[r²SCAN+rVV10, harmonic] Zr2BeGeTe (P-6m2), element: Ge: r2SCAN frequency of the lowest optical mode at Γ (negative values denote imaginary frequencies) = 136 1/cm, r2SCAN wavenumber of the highest optical mode at Γ excluding the non-analytical term = 602 1/cm, lowest r2SCAN phonon frequency at zone-boundary points q = G/2 (negative if imaginary) = 84 1/cm, r2SCAN most negative phonon frequency (0 if no imaginary modes) = 0 1/cm, maximum phonon frequency (r2SCAN) = 636 1/cm, avg. phonon freq. (DFT, r2SCAN) = 240 1/cm
[r²SCAN, harmonic] Co₃P (P4/nmm, #129): r2SCAN frequency of the lowest optical mode at Γ (negative values denote imaginary frequencies) = 43 1/cm, r2SCAN wavenumber of the highest optical mode at Γ excluding the non-analytical term = 448 1/cm, lowest r2SCAN phonon frequency at zone-boundary points q = G/2 (negative if imaginary) = 22 1/cm, r2SCAN most negative phonon frequency (0 if no imaginary modes) = 0 1/cm, maximum phonon frequency (r2SCAN) = 448 1/cm, avg. phonon freq. (DFT, r2SCAN) = 265 1/cm
[harmonic phonons (r²SCAN, with PBEsol+U's Born charges)] CaNiO₂ (R3̄m, #166): r2SCAN frequency of the lowest optical mode at Γ (negative values denote imaginary frequencies) = 186 1/cm, r2SCAN wavenumber of the highest optical mode at Γ excluding the non-analytical term = 516 1/cm, lowest r2SCAN phonon frequency at zone-boundary points q = G/2 (negative if imaginary) = 123 1/cm, r2SCAN most negative phonon frequency (0 if no imaginary modes) = 0 1/cm, maximum phonon frequency (r2SCAN) = 581 1/cm, avg. phonon freq. (DFT, r2SCAN) = 314 1/cm